{"compound": "rhombohedral Zr₄BN", "space_group": "No. 166", "method": "r²SCAN", "formation enthalpy [eV atom⁻¹]": -0.8}